First-principles data

formula  symmetry  case  method  remark  result
Bi$_6$SeO$_{12}$  R$\bar{3}$  interstitial H (H$_{i}$), atomic chemical potentials pinned by the products of host decomposition  r²SCAN with HSE06 band edges  further charges may be stable  defect formation energy ΔH$_D$,q (q = +1, E$_F$ = E$_V$) -0.96 eV; defect formation energy ΔH$_D$,q (q = -1, E$_F$ = E$_V$) 1.69 eV
SiSe$_2$  P2$_1$/c  native Se interstitial (Se$_{i}$), in the growth regime where the defect forms most readily  r²SCAN+rVV10 with HSE06 band edges  further charges may be stable  defect formation energy ΔH$_D$,q (q = +2, E$_F$ = E$_V$) 0.48 eV; defect formation energy ΔH$_D$,q (q = +1, E$_F$ = E$_V$) 0.37 eV; defect formation energy ΔH$_D$,q (q = 0, E$_F$ = E$_V$) 0.88 eV; defect formation energy ΔH$_D$,q (q = -1, E$_F$ = E$_V$) 3.88 eV; defect formation energy ΔH$_D$,q (q = -2, E$_F$ = E$_V$) 6.79 eV
Cu$_3$Ga$_3$Te$_4$Se$_2$  C2  vacancy on the Te sublattice (VTe), growth environment most conducive to this defect, lattice site 4c (0.17, 0.26, 0.17)  r²SCAN+rVV10 with HSE06 band edges  further charges may be stable  defect formation energy ΔH$_D$,q (q = 0, E$_F$ = E$_V$) 2.19 eV; defect formation energy ΔH$_D$,q (q = -1, E$_F$ = E$_V$) 3.15 eV; defect formation energy ΔH$_D$,q (q = -2, E$_F$ = E$_V$) 3.96 eV
TaVO5  P21/c  interstitial O, in the growth that favours it most  r²SCAN with HSE06 band edges  -  defect formation energy ΔH$_D$,q (q = +2, E$_F$ = E$_V$) 0.34 eV; defect formation energy ΔH$_D$,q (q = +1, E$_F$ = E$_V$) 0.95 eV; defect formation energy ΔH$_D$,q (q = 0, E$_F$ = E$_V$) 2.51 eV; defect formation energy ΔH$_D$,q (q = -1, E$_F$ = E$_V$) 5.26 eV; defect formation energy ΔH$_D$,q (q = -2, E$_F$ = E$_V$) 6.67 eV
FeSi$_4$P$_4$  P1  As-on-P substitution (AsP), under growth conditions most conducive to the defect, on the 1a site at (0.63, 0.4, 0.12)  r²SCAN with HSE06 band edges  -  defect formation energy ΔH$_D$,q (q = 0, E$_F$ = E$_V$) 0.25 eV
skutterudite IrAs$_3$  -  N-on-As substitution (NAs), in the growth regime where the defect forms most readily  r²SCAN with HSE06 band edges  further charges may be stable  defect formation energy ΔH$_D$,q (q = -1, E$_F$ = E$_V$) 4.13 eV; defect formation energy ΔH$_D$,q (q = -2, E$_F$ = E$_V$) 4.33 eV
Cu3PSe4  Pmn21  interstitial Cu, in the growth that favours it most  r²SCAN with HSE06 band edges  further charges may be stable  defect formation energy ΔH$_D$,q (q = +1, E$_F$ = E$_V$) 0.76 eV; defect formation energy ΔH$_D$,q (q = -1, E$_F$ = E$_V$) 2.38 eV
Sr2GaTaO6  I4/m  Mg on Ga's site, in the growth that favours it most  r²SCAN with HSE06 band edges  -  defect formation energy ΔH$_D$,q (q = +1, E$_F$ = E$_V$) 1.32 eV; defect formation energy ΔH$_D$,q (q = 0, E$_F$ = E$_V$) 1.41 eV; defect formation energy ΔH$_D$,q (q = -1, E$_F$ = E$_V$) 1.97 eV
enargite-type Cu$_3$SbS$_4$  -  Si-on-Sb substitution (SiSb), in the growth regime where the defect forms most readily  r²SCAN with HSE06 band edges  further charges may be stable  defect formation energy ΔH$_D$,q (q = -1, E$_F$ = E$_V$) 0.35 eV
LiGeBO$_4$  I$\bar{4}$  Mn-on-Li substitution (MnLi), in the growth regime where the defect forms most readily  r²SCAN with HSE06 band edges  further charges may be stable  defect formation energy ΔH$_D$,q (q = +3, E$_F$ = E$_V$) -4.72 eV; defect formation energy ΔH$_D$,q (q = +2, E$_F$ = E$_V$) -4.80 eV; defect formation energy ΔH$_D$,q (q = +1, E$_F$ = E$_V$) -3.29 eV; defect formation energy ΔH$_D$,q (q = 0, E$_F$ = E$_V$) 2.41 eV; defect formation energy ΔH$_D$,q (q = -1, E$_F$ = E$_V$) 7.02 eV
orthorhombic AgGaS$_2$  -  native Ag interstitial (Ag$_{i}$), in the growth regime where the defect forms most readily  r²SCAN with HSE06 band edges  -  defect formation energy ΔH$_D$,q (q = +1, E$_F$ = E$_V$) -0.15 eV; defect formation energy ΔH$_D$,q (q = 0, E$_F$ = E$_V$) 2.20 eV; defect formation energy ΔH$_D$,q (q = -1, E$_F$ = E$_V$) 5.12 eV
3R-MoSeS  R3m  Se-on-S antisite defect (SeS), in the growth regime where the defect forms most readily  r²SCAN+rVV10 with HSE06 band edges  -  defect formation energy ΔH$_D$,q (q = 0, E$_F$ = E$_V$) 0.01 eV